Simulation summary

[r²SCAN] Nb6CdSb (Pm-3): magnetic moment = 0.00 μB per formula unit